| Formula | Symmetry | System | Theory | Remark | Theoretical band gap E_g [eV] | experiment |
|---|---|---|---|---|---|---|
| Cu2InAlSe4 | I-4 | - | r2SCAN+D3(BJ)-ATM | - | 0.74 | - |
| Y₃MnAl₃Si₂ | P6̄2m, no. 189 | (101̄0)-oriented surface, 5.9 Å thick film | PBEsol+DMFT | not the ground state | 0.00 | - |
| Sc3TiBi2P2 | P3m1 | - | HSE | - | 0.00 | - |
| CsPaTe2 | R-3m | - | HSE | - | 0.00 | - |
| Lu₃SeS₂ | P3̄m1, no. 164 | - | HISS | - | 0.00 | - |
| BaMg₄Pb₂Si | P4/mmm, no. 123 | - | HSE | - | 0.00 | - |
| Al5P4Sb | R3m | +0.75% uniaxial strain along [0001] | HSE | - | 0.54 | - |
| InSb | P4/nmm, no. 129 | - | HSE | - | 0.00 | InSb (zincblende, F-43m): band gap = 0.17 eV (300 K) |